Calculated properties

| Compound | Space group | Method | Result |
|---|---|---|---|
| rhombohedral yttrium silver oxide (YAgO₂) | R3̄m, #166 | DFT (r2SCAN) | shear modulus G 31 GPa; elastic modulus (E) 85 GPa |
| cubic MgNiPdSn intermetallic | F4̄3m, #216 | DFT (r2SCAN) | shear modulus G 42.7 GPa; elastic modulus (E) 115 GPa; Poisson's ratio 0.35; calculated density 8.21 g/cc; bulk modulus −V(∂P/∂V) 127 GPa; universal anisotropic index 2.3 |